Calculated properties

Formula & Space group & Case & observed & Theory & Result \\
\hline
Ga$_{2}$Ba$_{4}$Te$_{2}$S$_{5}$ & P4/mbm & - & - & r²SCAN+rVV10 & isochoric heat capacity (50 K) 126 J/(mol K); isochoric heat capacity (100 K) 225 J/(mol K); isochoric heat capacity (200 K) 289 J/(mol K); isochoric heat capacity (298 K) 307 J/(mol K); isochoric heat capacity (600 K) 320 J/(mol K); isochoric heat capacity (1000 K) 322 J/(mol K) \\
sodium tin nitride (NaSnN) & P6$_{3}$mc & - & - & r²SCAN+rVV10 & isochoric heat capacity (50 K) 14.1 J/(mol K); isochoric heat capacity (100 K) 34.8 J/(mol K); isochoric heat capacity (200 K) 55.2 J/(mol K); isochoric heat capacity (298 K) 64.2 J/(mol K); isochoric heat capacity (600 K) 71.7 J/(mol K); isochoric heat capacity (1000 K) 73.8 J/(mol K) \\
intermetallic MgRh$_{2}$Al & P4/mmm & (110) surface, 4.2 Å thick film & - & PBEsol+DMFT & electronic heat capacity coefficient γ 7.456 mJ/(mol K²) \\
Ir2P & Fm-3m & - & density 16.163 g/cm³ (x-ray) & r2SCAN & energy above hull 0.0 meV/atom; cohesive energy 6.35 eV/atom; states at Fermi level 0.25 per eV per atom; unenhanced Sommerfeld coefficient 1.80 mJ/(mol K²); density 16.16 g/cm³; formation energy with spin-orbit coupling -0.437 eV/atom \\
intermetallic Sr$_{5}$Pt$_{3}$ & P4/ncc & - & - & r2SCAN & energy above hull 6 meV/atom; cohesive energy 4.02 eV/atom; states at Fermi level 0.36 per eV per atom; unenhanced Sommerfeld coefficient 6.80 mJ/(mol K²); density 7.00 g/cm³; formation energy with spin-orbit coupling -0.714 eV/atom \\
SrBi2O4 & C2/m & - & heat capacity 155.6 J/(mol K) (298.15 K) & r²SCAN+rVV10 & isochoric heat capacity (50 K) 44.1 J/(mol K); isochoric heat capacity (100 K) 84.0 J/(mol K); isochoric heat capacity (200 K) 127.4 J/(mol K); isochoric heat capacity (298 K) 147.0 J/(mol K); isochoric heat capacity (600 K) 166.6 J/(mol K); isochoric heat capacity (1000 K) 171.5 J/(mol K) \\
intermetallic ScRhFeCd & I$\bar{4}$m2 & - & - & PBEsol+DMFT & electronic heat capacity coefficient γ 82.60 mJ/(mol K²) \\
Mn3FeSe6 & R3 & - & - & r2SCAN & energy above hull 68 meV/atom; cohesive energy 3.58 eV/atom; states at Fermi level 0.34 per eV per atom; unenhanced Sommerfeld coefficient 8.0 mJ/(mol K²); density 5.60 g/cm³ \\